Calculated properties

KPtS2O9 [P-1] by DFT (r2SCAN) => total spin magnetization with SOC 0.26 μB per formula unit
Sc2Hf2Sn2C [I4/mmm] by DFT (r2SCAN) => total spin magnetization with SOC 0.38 μB per formula unit
V<sub>3</sub>IrPt<sub>2</sub> [Imma] by DFT (r2SCAN) => total spin magnetization with SOC 0.12 μB per formula unit
LaY2Pt [Pnma] by DFT (r2SCAN) => total spin magnetization with SOC 0.80 μB per formula unit
Ag3 Cl6 F2 Ir1 [C2/m] by DFT (r2SCAN) => total spin magnetization with SOC 1.46 μB per formula unit
Sr<sub>2</sub>IrPd<sub>3</sub>As<sub>4</sub> [P-4m2] by DFT (r2SCAN) => total spin magnetization with SOC 0.00 μB per formula unit
Sr3Sn2 [P4/mbm] by DFT (r2SCAN) => total spin magnetization with SOC 0.37 μB per formula unit
perovskite thallium nickelate by r2SCAN+U => total spin magnetization with SOC 1.00 μB per formula unit
Sr5Ga2Bi [I4/mcm] by DFT (r2SCAN) => total spin magnetization with SOC 2.24 μB per formula unit
Ba<sub>2</sub>ZnPaO<sub>6</sub> [Fm-3m] by DFT (r2SCAN) => total spin magnetization with SOC 0.52 μB per formula unit
SrBi<sub>4</sub>Fe<sub>5</sub>O<sub>15</sub> [P1] by r2SCAN+U => total spin magnetization with SOC 3.99 μB per formula unit
Ba<sub>3</sub>Sr<sub>3</sub>Ag<sub>2</sub>Au [P-62m] by DFT (r2SCAN) => total spin magnetization with SOC 1.05 μB per formula unit
La<sub>6</sub>NiBi<sub>2</sub> [P-62m] by r2SCAN+rVV10 => total spin magnetization with SOC 1.11 μB per formula unit
Hf<sub>3</sub>Zr<sub>3</sub>Co<sub>4</sub> [Amm2] by DFT (r2SCAN) => total spin magnetization with SOC 0.32 μB per formula unit
Ni4Ir3Zn [C2/m] by DFT (r2SCAN) => total spin magnetization with SOC 3.26 μB per formula unit
La<sub>5</sub>RhSb<sub>2</sub> [Pnma] by r2SCAN+rVV10 => total spin magnetization with SOC 0.18 μB per formula unit
Rb<sub>2</sub>InAt<sub>6</sub>O<sub>18</sub> [R-3] by DFT (r2SCAN) => total spin magnetization with SOC 0.99 μB per formula unit
CuMnTe<sub>3</sub> [P-1] by r2SCAN+rVV10 => total spin magnetization with SOC 3.54 μB per formula unit
Hf<sub>3</sub>IrAl<sub>3</sub>Ge<sub>2</sub> [P-62m] by DFT (r2SCAN) => total spin magnetization with SOC 0.00 μB per formula unit
K<sub>2</sub>TiOs<sub>3</sub>O<sub>12</sub> [C2] by DFT (r2SCAN) => total spin magnetization with SOC 0.99 μB per formula unit
Ni3Tl2S2 [R-3m] by DFT (r2SCAN) => total spin magnetization with SOC 0.39 μB per formula unit
U<sub>3</sub>TaC<sub>4</sub> [P2/c] by DFT (r2SCAN) => total spin magnetization with SOC 2.13 μB per formula unit
La<sub>8</sub>Te [P-62m] by DFT (r2SCAN) => total spin magnetization with SOC 0.36 μB per formula unit
Li<sub>2</sub>AgNp<sub>3</sub>S<sub>8</sub> [R3m] by DFT (r2SCAN) => total spin magnetization with SOC 7.62 μB per formula unit
Ta<sub>4</sub>Mn<sub>5</sub>Al [P4/mmm] by DFT (r2SCAN) => total spin magnetization with SOC 5.68 μB per formula unit